Compound & Space group & Method & Remark & Result \\
\hline
ordered MgGa0.5Al0.5 & P2_1/m & r2SCAN meta-GGA & - & ΔE_hull 63 meV atom⁻¹; atomization energy per atom 2.52 eV/atom; DOS at the Fermi level 0.28 per eV per atom; bare electronic specific heat coefficient γ 1.34 mJ/(mol K²); volumetric mass density 2.96 g cm⁻³ \\
Hf2NiGe2 & C2/m & r2SCAN meta-GGA & - & ΔE_hull 24 meV atom⁻¹; atomization energy per atom 5.76 eV/atom; DOS at the Fermi level 0.52 per eV per atom; bare electronic specific heat coefficient γ 6.10 mJ/(mol K²); volumetric mass density 11.4 g cm⁻³; formation energy with SOC -0.734 eV/atom \\
Sc2RuAl & P4/mmm & r2SCAN meta-GGA & - & ΔE_hull 60 meV atom⁻¹; atomization energy per atom 5.05 eV/atom; DOS at the Fermi level 0.41 per eV per atom; bare electronic specific heat coefficient γ 3.88 mJ/(mol K²); volumetric mass density 5.13 g cm⁻³ \\
YbHgSn & P6_3mc & r2SCAN meta-GGA & - & ΔE_hull 0.0 meV atom⁻¹; atomization energy per atom 2.50 eV/atom; DOS at the Fermi level 0.23 per eV per atom; bare electronic specific heat coefficient γ 1.62 mJ/(mol K²); volumetric mass density 10.6 g cm⁻³; formation energy with SOC -0.607 eV/atom \\
TaFe5Al4 & P4/mmm & r2SCAN meta-GGA & - & ΔE_hull 89 meV atom⁻¹; atomization energy per atom 4.75 eV/atom; DOS at the Fermi level 0.36 per eV per atom; bare electronic specific heat coefficient γ 8.4 mJ/(mol K²); volumetric mass density 7.39 g cm⁻³; formation energy with SOC -0.185 eV/atom \\
BaNiN & Pnma & r2SCAN meta-GGA & - & ΔE_hull 0.0 meV atom⁻¹; atomization energy per atom 4.42 eV/atom; DOS at the Fermi level 0.12 per eV per atom; bare electronic specific heat coefficient γ 0.81 mJ/(mol K²); volumetric mass density 5.86 g cm⁻³ \\
La3Fe13B2 & P6/mmm & r2SCAN meta-GGA & - & ΔE_hull 110 meV atom⁻¹; atomization energy per atom 4.69 eV/atom; DOS at the Fermi level 0.61 per eV per atom; bare electronic specific heat coefficient γ 26.1 mJ/(mol K²); volumetric mass density 7.37 g cm⁻³ \\
Pm2Ni3OsGe4 & P-4m2 & r2SCAN meta-GGA & 4f levels left out & ΔE_hull 14 meV atom⁻¹; DOS at the Fermi level 0.35 per eV per atom; bare electronic specific heat coefficient γ 8.4 mJ/(mol K²); volumetric mass density 9.44 g cm⁻³; formation energy with SOC -0.664 eV/atom \\
VCrIrSi & F-43m & r2SCAN meta-GGA & - & ΔE_hull 126 meV atom⁻¹; atomization energy per atom 5.46 eV/atom; DOS at the Fermi level 0.27 per eV per atom; bare electronic specific heat coefficient γ 2.52 mJ/(mol K²); volumetric mass density 10.78 g cm⁻³; formation energy with SOC -0.472 eV/atom \\
YPtCuAl2 & I4mm & r2SCAN meta-GGA & - & ΔE_hull 65 meV atom⁻¹; atomization energy per atom 5.00 eV/atom; DOS at the Fermi level 0.53 per eV per atom; bare electronic specific heat coefficient γ 6.25 mJ/(mol K²); volumetric mass density 7.51 g cm⁻³; formation energy with SOC -0.816 eV/atom \\
Y8MgC4 & C2/m & r2SCAN meta-GGA & - & ΔE_hull 52 meV atom⁻¹; atomization energy per atom 5.35 eV/atom; DOS at the Fermi level 0.49 per eV per atom; bare electronic specific heat coefficient γ 14.9 mJ/(mol K²); volumetric mass density 4.42 g cm⁻³ \\
FeNiGaAl & F-43m & r2SCAN meta-GGA & - & ΔE_hull 92 meV atom⁻¹; atomization energy per atom 4.25 eV/atom; DOS at the Fermi level 0.44 per eV per atom; bare electronic specific heat coefficient γ 4.16 mJ/(mol K²); volumetric mass density 7.30 g cm⁻³ \\
LaPd8Pt4 & I4/mmm & r2SCAN meta-GGA & - & ΔE_hull 35 meV atom⁻¹; atomization energy per atom 4.91 eV/atom; DOS at the Fermi level 1.04 per eV per atom; bare electronic specific heat coefficient γ 31.7 mJ/(mol K²); volumetric mass density 13.48 g cm⁻³; formation energy with SOC -0.337 eV/atom \\
ZrTeS & Pm & r2SCAN+rVV10 & - & ΔE_hull 134 meV atom⁻¹; atomization energy per atom 5.15 eV/atom; DOS at the Fermi level 0.50 per eV per atom; bare electronic specific heat coefficient γ 3.54 mJ/(mol K²); volumetric mass density 5.53 g cm⁻³; formation energy with SOC -1.291 eV/atom \\
Co3Bi2S2 & C2/m & r2SCAN+rVV10 & - & ΔE_hull 108 meV atom⁻¹; atomization energy per atom 3.92 eV/atom; DOS at the Fermi level 0.31 per eV per atom; bare electronic specific heat coefficient γ 5.11 mJ/(mol K²); volumetric mass density 8.84 g cm⁻³; formation energy with SOC -0.135 eV/atom \\
MnFeCrSe4 & P4_122 & r2SCAN meta-GGA & - & ΔE_hull 38 meV atom⁻¹; atomization energy per atom 3.76 eV/atom; DOS at the Fermi level 0.06 per eV per atom; bare electronic specific heat coefficient γ 1.05 mJ/(mol K²); volumetric mass density 5.28 g cm⁻³ \\